r2SCAN+rVV10 run on Ni₃Ga₂Sb₄ [#11] finished: cell volume (Z = 8) = 1357 Å³, volume per atom = 18.85 Å³
rVV10 run on RbFeMo₂O₈ [#164] finished: cell volume = 210.8 Å³, number of formula units Z = 1
revTPSS run on Pb₂SSe [#8] finished: cell volume = 670.6 Å³, number of formula units Z = 6
r2SCAN run on Ti₃Ir₂RhIn₃ [#189] finished: cell volume (Z = 1) = 151.9 Å³, volume per atom = 16.88 Å³
r2SCAN run on KTl2SbF6 [P21/c] finished: cell volume (Z = 2) = 397.6 Å³, volume per atom = 19.88 Å³
optPBE-vdW run on Ti₂TlN [#160] finished: cell volume (hexagonal axes) = 181.7 Å³, number of atoms in the cell = 12
r2SCAN+rVV10 run on LaTeBr [#62] finished: cell volume = 363.0 Å³, number of formula units Z = 4
r2SCAN+rVV10 run on CdSnSbAs [#9] finished: cell volume (Z = 4) = 496.6 Å³
r2SCAN run on GdCo₃B₂ [#191] finished: cell volume (Z = 1) = 65.16 Å³
r2SCAN+rVV10 run on Sr₂ZnSbAs [#36] finished: cell volume = 593.0 Å³, number of formula units Z = 4
SevenNet-l3i5+D3(BJ) (machine-learned potential) run on BaPbTiSnO₆ [#119] finished: cell volume = 266.9 Å³, number of formula units Z = 2
r2SCAN run on Sc5Rh2 [C2/c] finished: cell volume = 590.5 Å³, number of formula units Z = 4
Stillinger-Weber (force field) run on Hg₂SSe [#8] finished: cell volume = 212.5 Å³, number of formula units Z = 2, volume per atom = 26.57 Å³
r2SCAN run on BiCdF6 [P-31c] finished: cell volume = 264.2 Å³, number of atoms in the cell = 16
r2SCAN run on bcc Au finished: cell volume (2 atoms) = 35.32 Å³, volume per atom = 17.66 Å³
r2SCAN run on TiCuZnAl [F-43m] finished: cell volume = 224.6 Å³, number of formula units Z = 4
GFN1-xTB (tight binding) run on Ga₄InAsP₄ [#5] finished: cell volume = 463.2 Å³, number of atoms in the cell = 20
r2SCAN run on Be₂(SO₄)F₂ [#43] finished: cell volume = 850.3 Å³, number of atoms in the cell = 72
PET-OMat-S (machine-learned potential) run on Ca₂RhCuGa [#44] finished: cell volume (Z = 2) = 209.1 Å³
MACE-MPA-0 (machine-learned potential) run on Sc₈As₃PSb₄ [#139] finished: cell volume = 736.7 Å³, number of atoms in the cell = 32
OFR2 run on MoTiSe₄ [#65] finished: cell volume = 259.1 Å³, number of formula units Z = 2
N12 run on RhTeS₂ [#12] finished: cell volume (Z = 2) = 164.0 Å³, volume per atom = 20.50 Å³
PBEsol run on B3 AlP finished: cell volume = 163.4 Å³, number of atoms in the cell = 8
r2SCAN run on LaYNi₂Ge₂ [#164] finished: cell volume (6 atoms) = 119.3 Å³